When Ca6FeRh3O12 [R32] is calculated with r²SCAN+U, the net magnetic moment per f.u. is 0.00 μB.
We ran r2SCAN meta-GGA on LuPdZn [P-62m] and found that its net moment per formula unit is 0.00 μB.
We ran r2SCAN meta-GGA on pyrostilpnite (Ag3SbS3) and found that its magnetic moment is 0.00 μB/formula unit.
We ran r2SCAN meta-GGA on NbFe4Al [F-43m] and found that its magnetic moment per formula unit is 7.7 μB.
When Li2GeN2 [P21/c] is calculated with r2SCAN meta-GGA, the total spin moment is 0.00 μB per formula unit.
We ran r2SCAN meta-GGA on TaVO4 [I41md] and found that its net magnetic moment per f.u. is 2.00 μB.
When CaMgAl [Imma] is calculated with r²SCAN+rVV10, the net moment per formula unit is 0.00 μB.
When SnV2Br6 [P-1] is calculated with r²SCAN+rVV10, the net magnetic moment is 0.00 μB per formula unit.
We ran r2SCAN meta-GGA on Li2CaCoF7 [Ima2] and found that its magnetic moment is 0.00 μB/formula unit.
When Lu2Sc2Hf3O12 [P-1] is calculated with DFT (PBE), the net magnetic moment is 0.00 μB per formula unit.
We ran r²SCAN+rVV10 on Sr2B6O11 [P-1] and found that its net magnetic moment is 0.00 μB/formula unit.
When HfBeSi [P63/mmc] is calculated with r²SCAN+rVV10, the magnetic moment per formula unit is 0.00 μB.